| Crystal | Space group | Case | Theory | Energy relative to the unstrained cell [meV/atom] | Uniaxial stress, positive in tension [GPa] |
|---|---|---|---|---|---|
| magnesium fluorotitanate | P$\bar{3}$1c | uniaxial strain ∥ [0001]: +1.5% | PET-MAD-S 1.6 (machine-learned potential) | 0.843 | 1.498 |